DFT results

LiZnPO4 (space group I-4) by PBEsol → E_form -2.2 eV per atom
orthorhombic Ti3MoPt (space group Cmcm, orthorhombic) by r2SCAN → mean atoms-in-molecules (AIM) charge on Ti 1.02 e, mean atoms-in-molecules (AIM) charge on Mo -0.85 e, mean atoms-in-molecules (AIM) charge on Pt -2.23 e
Sr2ScGaS5 (space group Cmc21), N on S's site, site 4a at 0 0.05 0.64, in the growth that favours it most by r²SCAN with HSE06 band edges → formation energy at the VBM for charge state +1 2.91 eV, formation energy at the VBM for charge state 0 2.73 eV, formation energy at the VBM for charge state -1 3.64 eV
Cu2NiTi3S8 (space group R-3m) by r2SCAN → total magnetic moment per atom 0.0 Bohr magnetons per atom
BaIn2O4 (space group P21/m) by r2SCAN → dω/dP of the highest-frequency phonon 9.0 cm-1/GPa, −d ln ω_max/d ln V 1.81, minimum of −∂ln ωi/∂ln V over modes with ωi ≥ 50 cm-1 0.5, bulk modulus 110 GPa
Pnma TlAgTe(001) on P3121 Se(10-10) by r²SCAN+rVV10 with HSE06 band edges → valence band offset Ev(TlAgTe) − Ev(Se) 0.757 eV, conduction band offset Ec(TlAgTe) − Ec(Se) 0.0613 eV
wolframite-type MgWO4 (space group P2/c) by PBE+D3 → C33 279 GPa, C44 72.7 GPa, C66 41.7 GPa
Mn3FeIr4 (space group Pmmm) by r²SCAN + spin-orbit coupling → Fe orbital magnetic moment (spin quantization axis along b) 0.086 μB, orbital magnetic moment of iron with spins along c 0.084 μB
Ca3MgTe4 (space group Cmmm), (010) surface, ending in Ca2Te2 over CaMgTe2, from the bulk band edges by r²SCAN+rVV10 → surface EA 2.5 eV
MnPd4Au7 (space group P-1) by r2SCAN → 44 component of the elastic stiffness tensor in Voigt notation 35.4 GPa, 55 component of the elastic stiffness tensor in Voigt notation 32.5 GPa, 66 component of the elastic stiffness tensor in Voigt notation 42.2 GPa, 14 component of the elastic stiffness tensor in Voigt notation 0.8 GPa, 15 component of the elastic stiffness tensor in Voigt notation 14.8 GPa, 16 component of the elastic stiffness tensor in Voigt notation 1.3 GPa
trigonal SrScIr2Ga2 (space group P-3m1, trigonal) by HSE06 → compression modulus 85 GPa
monoclinic YWO4Cl (space group C2/m, monoclinic) by r2SCAN → calculated min. direct gap 4.00 eV, calculated Eg (with SOC) 3.64 eV
tetragonal SrCaY2 (space group P4mm, tetragonal) by r2SCAN → L* 81, a* coordinate in CIELAB color space 1, b* value 4, chroma C* 4
triclinic NaPr(SeO4)2 (space group P-1, triclinic), missing O atom, site 2i at 0.44 0.41 0.18 by r²SCAN with HSE06 band edges (remark: further charges may be stable) → zero-phonon energy for electron capture at a centre of charge +1 4.41 eV, Franck–Condon relaxation energy on electron trapping by the +1 charge state 1.17 eV, average phonon energy for electron capture in charge state +1 59 meV, lower bound to the Huang-Rhys S factor for electron capture at a centre in charge state +1 19.9, classical barrier for nonradiative electron capture in the +1 charge state 2.26 eV, luminescence peak if a centre of charge +1 captures an electron radiatively 3.24 eV
tetragonal LaCu9Al4 (space group I4/mcm, tetragonal) by r2SCAN → maximum ρλ over the transport axes 19.2 ×10⁻¹⁶ Ω m²
orthorhombic BaPbPdF6 (space group Aea2, orthorhombic) by r2SCAN → shortest Pd–F distance 1.98 Å, shortest Pb–F distance 2.53 Å, shortest Ba–F distance 2.63 Å
orthorhombic Pd7Se4 (100)/rhombohedral GeSb2Te4 (0001) by r²SCAN+rVV10 (remark: this method failed a lab check: work of separation) → interface separation energy 1.02 J m⁻²